DFT results

Ca3Al2Ge2 (Immm), neutral Ge vacancy, Ge-rich | r2SCAN meta-GGA | defect formation energy (no ionic relaxation) 3.09 eV
SrAu2Sn2 (P4/nmm), neutral Sr vacancy, Sr-rich | r2SCAN meta-GGA | defect formation energy (no ionic relaxation) 3.63 eV
HfNiAl (P6̄2m), neutral missing hafnium atom, Hf-rich | r2SCAN meta-GGA | defect formation energy (no ionic relaxation) 4.06 eV
A15 trichromium silicide, neutral missing chromium atom, Cr-rich | r2SCAN meta-GGA | defect formation energy (no ionic relaxation) 2.10 eV | net moment change 2 μB
cubic boron monoarsenide (F4̄3m), neutral missing boron atom, B-rich | r2SCAN meta-GGA | defect formation energy (no ionic relaxation) 2.87 eV | net moment change 1.2 μB
K₂NaAlP₂ (Ibam), neutral missing aluminum atom, Al-rich | r2SCAN+rVV10 | defect formation energy (no ionic relaxation) 4.86 eV | net moment change 3 μB
Nb₂₁S₈ (I4/m), neutral missing niobium atom, site 2a at 0 0 0, Nb-rich | r2SCAN meta-GGA | defect formation energy (no ionic relaxation) 1.17 eV | net moment change 0.0 μB
delafossite AgRhO2 (R-3m), neutral O vacancy, O-rich | r2SCAN meta-GGA | defect formation energy (no ionic relaxation) 3.38 eV | net moment change 0.0 μB
CaGe₄O₉ (C2), neutral missing calcium atom, Ca-rich | r2SCAN meta-GGA | defect formation energy (no ionic relaxation) 12.32 eV | net moment change 2 μB